Simulation summary

| Crystal | Symmetry | Case | Functional | Remark | Result |
|---|---|---|---|---|---|
| AgCuAl2Te4 | I-42m | Cu-on-Ag antisite defect (Cu_Ag), in the growth regime where the defect forms most readily | r2SCAN+rVV10 with HSE06 band edges | - | formation energy with Fermi level in mid gap -0.07 eV |
| V3CP | Cmcm | biaxially strained by +1% in the (001) plane | r2SCAN meta-GGA | - | lattice constant a 3.142 Å; lattice constant b 9.724 Å; lattice constant c 7.425 Å; density 5.733 g/cm³; mean distance to the nearest neighbour 2.089 Å; shortest distance from V to its first shell of neighbours 1.967 Å |
| CeRhGa(010) surface | Pnma | - | r2SCAN meta-GGA | - | surface energy 1.17 J/m2 |
| ZnInAlSe4 | I-4 | temp. 300 K | r2SCAN+rVV10 | - | frequency below which heat is carried in 100 nm grains (50%) 46 cm-1; frequency below which heat is carried in 100 nm grains (90%) 86 cm-1 |
| K2SrU2O7 | I4/mmm | - | r2SCAN+U | - | net moment 0.00 μB/atom |
| Fe4Pt2Pd3(100) surface | C2/m | thickness t = 12.0 Å | r2SCAN meta-GGA | - | net moment 1.65 μB/atom |
| Fe5O8 | - | (110) slab, ca. 10 Å thick | HSE06 hybrid DFT | doubtful | calculated band gap 0.80 eV |
| Co3NiAlSi3 | Pm | (10-1) surface | r2SCAN meta-GGA | - | surface energy 2.21 J/m2 |
| In4Se3S2 | C2/m | temp. 300 K | r2SCAN+rVV10 | - | frequency below which heat is carried in 100 nm grains (50%) 47 cm-1; frequency below which heat is carried in 100 nm grains (90%) 116 cm-1 |
| Sc2TiNbO7 | Cm | - | PET-OMat-S (machine-learned potential) | without LO-TO splitting | top optical phonon 752 cm-1 |
| Sr4Al6O12S | I-43m | - | r2SCAN meta-GGA | - | energy of formation -3.24 eV/atom |
| RbK2LiPb4 | Cmcm | - | r2SCAN meta-GGA | - | calculated least direct gap with spin-orbit coupling 0.58 eV |
| L12 MgAl3(110) surface | - | - | r2SCAN meta-GGA | - | work function 3.93 eV |
| orthorhombic IrSi (010)/tetragonal ZnSnP2 (101) stack | - | - | r2SCAN+rVV10 | - | shortest distance across 2.20 Å; interface dipole 0.68 eV |
| Cu2MgGeTe4 | I-42m | Cr at the Mg position (Cr_Mg), in the growth regime where the defect forms most readily | r2SCAN+rVV10 with HSE06 band edges | further charges may be stable | formation energy with Fermi level in mid gap 0.90 eV |
| NaTbO2 | C2/m | P2/m configuration, 50% heteroatomic pairs | DFT (PBEsol) | - | volume 13.9 Å³/atom |
| KAu4In6 | P-6m2 | - | r2SCAN meta-GGA | - | elastic constant (C11) 94.4 GPa; elastic constant (C12) 55.7 GPa; elastic constant (C13) 50.3 GPa; elastic constant (C33) 86.0 GPa; elastic constant (C44) 24.8 GPa |
| CsRbCdZrO4 | I-4 | - | r2SCAN+D3(BJ) | - | static permittivity 12.3 |
| Ca3Mn2O6 | I4/mmm | - | r2SCAN + SOC | - | magnetic anisotropy constant 1.30 MJ/m³; magnetic anisotropy energy 0.54 meV per magnetic atom |
| Nb2WSi3C6 | P3m1 | +6.75% shear strain between [11-20] and [0001] | HSE06 hybrid DFT | doubtful: the average over energy may be far from the value at the Fermi level itself, and can even change the other way | density of states within about 0.4 eV of the Fermi level 0.253 states/eV per atom |
| MgSnN2 | Pna21 | (100) surface | r2SCAN meta-GGA | - | surface energy 1.78 J/m2 |
| KMgNiCl6 | C2 | - | r2SCAN+U+rVV10 | - | mean electron mass 6.30 m_e |
| YPdAu4 | F-43m | - | HSE06 hybrid DFT | - | calculated band gap 0.00 eV |
| NbWB2 | Amm2 | - | r2SCAN+SOC | doubtful: it includes the strain energy of another functional's geometry | energy of formation -0.62 eV/atom |